DFT results

At the r2SCAN+rVV10 level, Mg4Mn4Si3Ge [I4mm] (remark: not the ground state) shows a cell volume of 379.0 Å³ and a number of formula units Z of 2.
According to LAK, SnSiGe2 [Pmm2] has a cell volume of 105.0 Å³, a number of atoms in the cell of 4 and a volume per atom of 26.24 Å³.
At the r2SCAN+D3(BJ) level, vanadium tungsten carbide (V2W3C5) [Amm2] shows a cell volume (20 atoms) of 197.1 Å³.
According to r2SCAN+rVV10, intermetallic AgPb3 [P4/mmm] has a cell volume of 106.8 Å³ and a number of formula units Z of 1.
At the DFT (r2SCAN) level, Sm2SbSi6N11 [P4bm] shows a cell volume of 490.4 Å³, a number of formula units Z of 2 and a volume per atom of 12.26 Å³.
At the DFT (r2SCAN) level, intermetallic IrPb2 [C2/m] shows a cell volume (12 atoms) of 281.4 Å³.
According to DFT (r2SCAN), Cu2OCl2 [Fddd] has a cell volume of 706.0 Å³ and a number of formula units Z of 8.
At the PET-OMat-S (machine-learned potential) level, barium titanium selenide (Ba2TiSe4) [I4/mmm] shows a cell volume of 414.4 Å³ and a number of formula units Z of 2.